DFT results

Within r2SCAN, the 121Sb Mössbauer spectrum of CaPd2SnSb [P4/nmm] is found to have an isomer shift (IS) at the Sb site relative to InSb of 1.56 mm/s, a signed quadrupole coupling constant (QCC) of Sb of -0.64 mm/s, a main component Vzz of the EFG tensor at Sb of 1.45 ×10²¹ V/m² and a Sb-site field-gradient asymmetry parameter of 0.00.
121Sb Mössbauer spectroscopy of Ga₂Sc₅Sb₂ [Cmce, #64] was studied in r2SCAN, where its isomer shift (IS) at the Sb site relative to InSb equals 1.35 mm/s, its signed quadrupole coupling constant (QCC) of Sb equals -0.78 mm/s, its main component Vzz of the EFG tensor at Sb equals 1.77 ×10²¹ V/m² and its Sb-site field-gradient asymmetry parameter equals 0.94.
Within r2SCAN, 121Sb Mössbauer spectroscopy of NiLaSb [P6̄m2, #187] is found to have an isomer shift (IS) at the Sb site relative to InSb of 2.14 mm/s, a signed quadrupole coupling constant (QCC) of Sb of 2.02 mm/s, a main component Vzz of the EFG tensor at Sb of -4.61 ×10²¹ V/m² and a Sb-site field-gradient asymmetry parameter of 0.00.
121Sb Mössbauer spectroscopy of Hg₃Ca₄Sb [I4/mmm, #139] was studied in r2SCAN, where its isomer shift (IS) at the Sb site relative to InSb equals 0.62 mm/s, its signed quadrupole coupling constant (QCC) of Sb equals 1.80 mm/s, its main component Vzz of the EFG tensor at Sb equals -4.10 ×10²¹ V/m² and its Sb-site field-gradient asymmetry parameter equals 0.00.
121Sb Mössbauer spectroscopy of Au₁₄PdSb [Amm2, #38] was studied in r2SCAN, where its isomer shift (IS) at the Sb site relative to InSb equals -2.14 mm/s, its signed quadrupole coupling constant (QCC) of Sb equals 4.24 mm/s, its main component Vzz of the EFG tensor at Sb equals -9.67 ×10²¹ V/m² and its Sb-site field-gradient asymmetry parameter equals 0.45.
Within r2SCAN, 121Sb Mössbauer spectroscopy of CsSbS₂O₈ [P2₁2₁2₁, #19] is found to have an isomer shift (IS) at the Sb site relative to InSb of -8.17 mm/s, a signed quadrupole coupling constant (QCC) of Sb of 10.68 mm/s, a main component Vzz of the EFG tensor at Sb of -24.4 ×10²¹ V/m² and a Sb-site field-gradient asymmetry parameter of 0.11.
The 121Sb Mössbauer spectrum of V2Co2GaSb [I-42d] was studied in r2SCAN, where its isomer shift (IS) at the Sb site relative to InSb equals 3.02 mm/s, its signed quadrupole coupling constant (QCC) of Sb equals -1.22 mm/s, its main component Vzz of the EFG tensor at Sb equals 2.78 ×10²¹ V/m² and its Sb-site field-gradient asymmetry parameter equals 0.00.
Within r²SCAN+rVV10, the 121Sb Mössbauer spectrum of Na4Y3SbTe8 [R-3m] is found to have an isomer shift (IS) at the Sb site relative to InSb of -7.13 mm/s, a signed quadrupole coupling constant (QCC) of Sb of 1.15 mm/s, a main component Vzz of the EFG tensor at Sb of -2.63 ×10²¹ V/m² and a Sb-site field-gradient asymmetry parameter of 0.00.
Within r2SCAN, 121Sb Mössbauer spectroscopy of Pd₅Sb [C2/m, #12] is found to have an isomer shift (IS) at the Sb site relative to InSb of 1.91 mm/s, a signed quadrupole coupling constant (QCC) of Sb of -2.35 mm/s, a main component Vzz of the EFG tensor at Sb of 5.36 ×10²¹ V/m² and a Sb-site field-gradient asymmetry parameter of 0.51.
Within r2SCAN, 121Sb Mössbauer spectroscopy of FeCm₂SbO₇ [Imma, #74] is found to have an isomer shift (IS) at the Sb site relative to InSb of 7.70 mm/s, a signed quadrupole coupling constant (QCC) of Sb of -5.54 mm/s, a main component Vzz of the EFG tensor at Sb of 12.6 ×10²¹ V/m² and a Sb-site field-gradient asymmetry parameter of 0.31.
121Sb Mössbauer spectroscopy of Bi₂AuPt₇Sb₂ [I4/mmm, #139] was studied in r2SCAN, where its isomer shift (IS) at the Sb site relative to InSb equals 0.51 mm/s, its signed quadrupole coupling constant (QCC) of Sb equals 8.53 mm/s, its main component Vzz of the EFG tensor at Sb equals -19.5 ×10²¹ V/m² and its Sb-site field-gradient asymmetry parameter equals 0.00.
121Sb Mössbauer spectroscopy of PtNaCsSb₂ [Cmcm, #63] was studied in r²SCAN+rVV10, where its isomer shift (IS) at the Sb site relative to InSb equals 0.03 mm/s, its signed quadrupole coupling constant (QCC) of Sb equals -9.38 mm/s, its main component Vzz of the EFG tensor at Sb equals 21.4 ×10²¹ V/m² and its Sb-site field-gradient asymmetry parameter equals 0.29.